{"formula": "Th2ZnIn intermetallic", "sg": "Fm-3m", "xc": "DFT (r2SCAN)", "magnetic moment per atom [Bohr magnetons per atom]": 0.00}
{"formula": "CoMo11 intermetallic", "sg": "Immm", "xc": "DFT (r2SCAN)", "magnetic moment per atom [Bohr magnetons per atom]": 0.21}
{"formula": "Cu2MnAl Heusler alloy", "sg": "Fm-3m", "xc": "MS2", "magnetic moment per atom [Bohr magnetons per atom]": 0.92, "lab value": "saturation moment per atom = 1 μB (extrapolated to 0 K)"}
{"formula": "Ca3AgZn intermetallic", "sg": "Pmc21", "xc": "DFT (r2SCAN)", "magnetic moment per atom [Bohr magnetons per atom]": 0.00}
{"formula": "AlFeGe", "sg": "I4mm", "xc": "hybrid DFT (HSE06)", "magnetic moment per atom [Bohr magnetons per atom]": 0.33}
{"formula": "MnPt2Al intermetallic", "sg": "Cmmm", "case": "ε_biax = +1% in the (010) plane", "xc": "rVV10", "remark": "not the ground state", "magnetic moment per atom [Bohr magnetons per atom]": 1.05}
{"formula": "MnPd2Al4 intermetallic", "sg": "R-3m", "xc": "DFT (r2SCAN)", "magnetic moment per atom [Bohr magnetons per atom]": 0.50}
{"formula": "CuCrRuO6 (copper chromium ruthenium oxide)", "sg": "P-31c", "xc": "DFT (r2SCAN)", "magnetic moment per atom [Bohr magnetons per atom]": 0.00}
{"formula": "Y8MnIn3", "sg": "P63mc", "xc": "DFT (r2SCAN)", "magnetic moment per atom [Bohr magnetons per atom]": 0.17}
{"formula": "Sn2NbCl8", "sg": "C2/m", "xc": "r²SCAN+rVV10", "magnetic moment per atom [Bohr magnetons per atom]": 0.00}
{"formula": "Ni4RhCu3", "sg": "P2/c", "xc": "DFT (r2SCAN)", "magnetic moment per atom [Bohr magnetons per atom]": 0.40}
{"formula": "CaZrN2 (calcium zirconium nitride)", "sg": "R-3m", "xc": "hybrid DFT (HSE06)", "magnetic moment per atom [Bohr magnetons per atom]": 0.00}
{"formula": "RhAg2F8 (rhodium silver fluoride)", "sg": "C2/m", "xc": "DFT (r2SCAN)", "magnetic moment per atom [Bohr magnetons per atom]": 0.14}
{"formula": "C4H12CuN2O4", "sg": "P21/c", "case": "at a pressure of 0.5 GPa", "xc": "DD-r²SCANH", "magnetic moment per atom [Bohr magnetons per atom]": 0.04}
{"formula": "pyrochlore Lu2O7Ti2", "sg": "Fd-3m", "xc": "DFT (r2SCAN)", "magnetic moment per atom [Bohr magnetons per atom]": 0.00}
{"formula": "Ag2Co3(P2O7)2", "sg": "P-1", "xc": "r²SCAN+U", "magnetic moment per atom [Bohr magnetons per atom]": 0.00}
{"formula": "MnFeHfSi2 (manganese iron hafnium silicide)", "sg": "I-4m2", "xc": "hybrid DFT (HSE06)", "remark": "doubtful: it relaxed to a cell whose proportions differ from the given one's by over 8%", "magnetic moment per atom [Bohr magnetons per atom]": 1.15}
{"formula": "FMgPSr", "sg": "P4/nmm", "xc": "DFT (r2SCAN)", "magnetic moment per atom [Bohr magnetons per atom]": 0.00}
{"formula": "Ti3RhAl3Sn2", "sg": "P-62m", "case": "on the lattice of Sc3RhAl3Sn2", "xc": "DFT (LDA)", "magnetic moment per atom [Bohr magnetons per atom]": 0.00}
{"formula": "Ca2CuN (calcium copper nitride)", "sg": "Cmcm", "xc": "DFT (r2SCAN)", "magnetic moment per atom [Bohr magnetons per atom]": 0.00}
{"formula": "V2CrMn5B2 (vanadium chromium manganese boride)", "sg": "P4/mbm", "xc": "DFT (r2SCAN)", "magnetic moment per atom [Bohr magnetons per atom]": 0.55}
{"formula": "Fe7Al intermetallic", "sg": "Fm-3m", "xc": "DFT (r2SCAN)", "magnetic moment per atom [Bohr magnetons per atom]": 2.35}
{"formula": "CuUCl6", "sg": "Cm", "xc": "r²SCAN+rVV10", "magnetic moment per atom [Bohr magnetons per atom]": 0.00}
{"formula": "CaMg2Ga2Sn2 intermetallic", "sg": "Immm", "xc": "DFT (r2SCAN)", "magnetic moment per atom [Bohr magnetons per atom]": 0.00}
{"formula": "Fe2Al4Si5O18", "sg": "Cccm", "xc": "r²SCAN+U", "remark": "the magnetic order is undecided", "magnetic moment per atom [Bohr magnetons per atom]": 0.00}
{"formula": "O4SbY", "sg": "I41/a", "xc": "DFT (r2SCAN)", "magnetic moment per atom [Bohr magnetons per atom]": 0.00}
{"formula": "BaCdPF", "sg": "P4/nmm", "xc": "r²SCAN+rVV10", "magnetic moment per atom [Bohr magnetons per atom]": 0.00}
{"formula": "SmS", "sg": "Fm-3m", "xc": "DFT (r2SCAN)", "remark": "4f moments left out", "magnetic moment per atom [Bohr magnetons per atom]": 0.00}
{"formula": "Mn3TeO8", "sg": "P1", "xc": "r²SCAN+U", "magnetic moment per atom [Bohr magnetons per atom]": 0.00}
{"formula": "NaOH·H2O", "sg": "P21/c", "xc": "r²SCAN+rVV10", "magnetic moment per atom [Bohr magnetons per atom]": 0.00}
{"formula": "LiMoO2 (lithium molybdenum oxide)", "sg": "C2/m", "xc": "r²SCAN+U", "magnetic moment per atom [Bohr magnetons per atom]": 0.00}
{"formula": "CsCoRhCl6 (cesium cobalt rhodium chloride)", "sg": "C2", "xc": "r²SCAN+U+rVV10", "magnetic moment per atom [Bohr magnetons per atom]": 0.33}